Computed values

Formula & Symmetry & Functional & Rms displacement along one axis at 298 K (Li) [Å] & Rms displacement along one axis at 298 K (Eu) [Å] & Rms displacement along one axis at 298 K (Ge) [Å] & Rms displacement along one axis at 298 K (S) [Å] \\
\hline
Li2EuGeS4 & I-42m & r²SCAN & 0.143 & 0.104 & 0.087 & 0.102 \\